Calculated properties

crystal	symmetry	method	width of the photon-energy interval showing hyperbolic behaviour [eV]	C* (CIE L*C*h)	CIELAB lightness	CIELAB red–green component	b* color value (+ yellow, − blue)	lowest principal plasma energy [eV]
trigonal intermetallic Ca2In3Al	P3m1	r2SCAN	0.00	3	86	0.00	3	1.56
rhombohedral intermetallic PtZnSn	R-3m	r²SCAN+rVV10	0.00	23	84	6	22	6.50
rhombohedral intermetallic Lu2In3Sn3	R-3m	r²SCAN+rVV10	0.00	3	88	2	3	6.76
Na2Hg3PbBi4	P4/mmm	r²SCAN+rVV10	0.00	6	88	-4	5	2.33
orthorhombic Tl2ZnAlTe5 (thallium zinc aluminum telluride)	Imm2	r²SCAN+rVV10	1.23	12	56	-1	-12	0.03
orthorhombic intermetallic CaPdCd	Pnma	r2SCAN	0.00	11	84	-1	11	4.53
cubic intermetallic Pd3In7	Im-3m	r2SCAN	0.00	2	86	0.00	-2	4.91
trigonal GeAsTe	P3m1	r2SCAN	0.00	0.00	95	0.00	0.00	9.15
tetragonal Nb5Sb4 (niobium antimonide)	I4/m	r2SCAN	0.00	2	75	0.00	2	2.59
Mg3NiPt2Sn3	P-62m	r2SCAN	0.00	3	80	-3	2	4.80
tetragonal intermetallic Li2HgAl	P4/mmm	r2SCAN	0.00	4	91	-3	-3	7.60
hexagonal Nb3S4 (niobium sulfide)	P6_3/m	r2SCAN	0.00	4	71	-4	0.00	0.87